DFT results

[PET-OMAD-S (machine-learned potential)] Ti2Rh3 (I4/mmm): volume of the conventional unit cell (10 atoms) = 143.4 Å³
[r2SCAN meta-GGA] MnPtZn (P63/mmc): volume of the conventional unit cell = 88.50 Å³, number of atoms in the cell = 6, volume per atom = 14.75 Å³
[r2SCAN meta-GGA] Mn6FePd (Pm-3) (remark: not the ground state; doubtful): volume of the conventional unit cell = 121.7 Å³, number of atoms in the cell = 8
[PET-OMAD-S (machine-learned potential)] MgBe2As2 (P-3m1): volume of the conventional unit cell = 78.60 Å³, number of formula units Z = 1, volume per atom = 15.72 Å³
[DFT (PBEsol)] MgCd3SeTe3 (R3m): volume of the conventional unit cell (hexagonal axes) = 773.4 Å³, number of formula units Z = 3
[r2SCAN meta-GGA] ZrPt6Cd (P4/mmm): volume of the conventional unit cell (8 atoms) = 129.1 Å³
[DFT (PBEsol)] Sr2CaMgCd2Sb2As2 (Cm): volume of the conventional unit cell (Z = 2) = 540.0 Å³, volume per atom = 27.00 Å³
[r2SCAN meta-GGA] ZrNbB3 (Cmcm): volume of the conventional unit cell (20 atoms) = 214.6 Å³
[rev-vdW-DF2] NaGaIn2Cl6 (R-3): volume of the conventional unit cell (hexagonal axes) = 767.9 Å³, number of formula units Z = 3
[DFT (PBE)] B2 MgAg: volume of the conventional unit cell (2 atoms) = 37.02 Å³
[r2SCAN meta-GGA] MgYPtGe2 (I-4m2): volume of the conventional unit cell (Z = 2) = 186.6 Å³, volume per atom = 18.66 Å³
[r2SCAN meta-GGA] MnCo3Ge2 (P-3m1): volume of the conventional unit cell = 140.9 Å³, number of atoms in the cell = 12